Computed values

crystal	symmetry	system	functional	remark	result	experiment
trigonal lithium niobate	-	fluorine on the oxygen site (F_O)	r2SCAN with HSE06 band edges	further charges may be stable	(+1/0) donor level above the valence band 4.29 eV	-
Ba2B10O17	P-1	n-type conduction	r2SCAN + SOC	-	maximum PF/τ at 300 K 2.2 ×10¹⁰ W/(m K² s)	-
Fr4PoS	P4/mmm	-	r2SCAN+rVV10	-	shortest Fr–S bond length 3.64 Å; shortest Fr–Po bond length 3.89 Å	-
LaCuGe	P-6m2	-	HSE06	-	electronic density of states near the Fermi level (within about 0.2 eV) 0.458 states/eV per atom; mean Fermi velocity ⟨vF⟩ 2.749 10⁵ m/s	-
CaSc(BO3)2	R-3	-	r²SCAN	-	√⟨u²⟩ per Cartesian component for Ca at 298 K 0.100 Å; √⟨u²⟩ per Cartesian component for Sc at 298 K 0.096 Å; √⟨u²⟩ per Cartesian component for B at 298 K 0.091 Å; √⟨u²⟩ per Cartesian component for O at 298 K 0.104 Å	-
Ba4Cu2O7(10-1) slab	P21/c	terminated by Ba over O, O and CuO, from the bulk band edges	r²SCAN	-	surface ionization potential 3.5 eV	-
C13H8Br2ClNO	P-1	-	r2SCAN+rVV10 shifted to the HSE06 gap	-	static index of refraction (electronic only) 1.98; ε_inf 3.92; refractive index n (λ = 589 nm) 2.15; birefringence in the long-wavelength limit 0.735; 589 nm birefringence 1.020; optical absorption edge at 1 μm⁻¹ (direct transitions only) 2.97 eV	-
BaBi2As2	R-3m	-	r2SCAN+rVV10	-	computed band gap 0.0 eV	-
Y5HfZn6	Immm	-	r²SCAN	-	mean Y Bader volume 17.4 Å^3; mean Hf Bader volume 18.8 Å^3; mean Zn Bader volume 25.6 Å^3	-
calcium titanate	R-3	-	r2SCAN+U	-	computed direct gap Eg^dir 4.26 eV	CaTiO3 (orthorhombic perovskite, Pnma): smallest direct gap = 3.5 eV (Gamma-Gamma, approximate)
Ti5Ge4	Pnma	at 600 K	r²SCAN	metallic, and in good metals electrons carry most of the heat; by PBEsol, their part is 6.9 W/(m K) at 300 K; the lattice part leaves out scattering by electrons, so may be too high	κL 2.8 W m-1 K-1; phonon thermal conductivity of the isotopically pure crystal 2.8 W m-1 K-1; κL at 100 nm grain size 2.3 W m-1 K-1; lattice thermal diffusivity αL 1.1 mm²/s; constant-volume heat capacity 2.53 MJ/(m³ K); anharmonic linewidth/frequency (heat-capacity-weighted, %) 1.3	-
silicon boron aluminum oxide glass (B/(Si+B+Al) = 0.31, Al/(Si+B+Al) = 0.07)	-	-	r2SCAN+rVV10	a learned potential made the glass	average BEC of Al 2.63 e; average BEC of B 2.24 e; average BEC of O -1.59 e; average BEC of Si 3.23 e	-
Ba3CrZr2O9	C2/m	-	r2SCAN+U and HSE06	-	ε_inf 4.87; ionic contribution to the dielectric constant 55.3; optical index n 2.21; birefringence magnitude 0.084; reflectivity below the band gap 0.141; electronic polarizability 27.9 Å³ per formula unit	-
Eu2H3Br	P-3m1	-	r²SCAN	without LO-TO splitting	maximum zone-center phonon frequency (no LO-TO splitting) 1043 cm⁻¹	-
aluminum antimonate	Cmmm	-	r²SCAN	-	electric field gradient (EFG) Vzz at aluminum nuclei -1.18 ×10²¹ V/m²; Al-site field-gradient asymmetry parameter 0.24; absolute value of the nuclear quadrupole coupling constant of aluminum 4.18 MHz; position of the highest-frequency peak in the aluminum NQR spectrum 1.24 MHz; electric field gradient (EFG) Vzz at antimony nuclei -10.5 ×10²¹ V/m²; Sb-site field-gradient asymmetry parameter 0.74	-
Au(111) on Mo2C(101) (ζ-Fe2N structure)	-	-	r2SCAN+rVV10	-	metal–substrate distance 1.95 Å	-